First-principles data

When MgPt4NiPd3 in Fmm2 is calculated with MACE-MPA-0 (machine-learned potential), the unit cell volume (36 atoms) is 541.8 Å³. We ran SevenNet-l3i5 (machine-learned potential) on V2HfCN2 in P3m1 and found that its unit cell volume is 118.3 Å³ and its number of formula units Z is 2.